Computed values

r2SCAN meta-GGA predicts that LuNi2Si2 in No. 139 has a cell volume (10 atoms) of 142.9 Å³ and a volume per atom of 14.29 Å³.

DFT (PBE) gives AuAg5Cl6 in No. 146 a cell volume (hexagonal axes) of 983.0 Å³, a number of formula units Z of 3 and a volume per atom of 27.31 Å³.